Within r²SCAN+rVV10, a (112̄0) slab of CsScO(CO₃) in #189 is found to have a surface energy per unit area of 0.64 J/m^2.

the MgIn₂F₄ (110) surface in #15 (outermost layer In, subsurface F) was studied in r2SCAN, where its surface energy per unit area equals 0.13 J/m^2.

Within r²SCAN+rVV10, the VNi₂Zn (110) surface in #123 (t_film = 7.2 Å) is found to have a surface energy per unit area of 2.73 J/m^2.

The (211) surface of ZrMo7 in P4/mmm was studied in r2SCAN, where its surface energy per unit area equals 3.09 J/m^2.

Within r²SCAN+rVV10, the Cs₁₀CrAs₁₄O₄I₂ (101) surface in #1 (without spin polarization) (remark: perhaps lowered by a distortion) is found to have a surface energy per unit area of 0.20 J/m^2.

the LiCrF₆ (001) surface in #33 was studied in r²SCAN+U+rVV10 (remark: perhaps lowered by a distortion), where its surface energy per unit area equals 0.24 J/m^2.

Within PBEsol, the LaRhGe (001) surface in #12 (t_film = 5.2 Å) is found to have a surface energy per unit area of 0.87 J/m^2.

the MoSi2-type Ti₂Zn (103) surface (outermost layer Ti₂Zn, subsurface Ti₂Zn) was studied in r2SCAN, where its surface energy per unit area equals 2.03 J/m^2.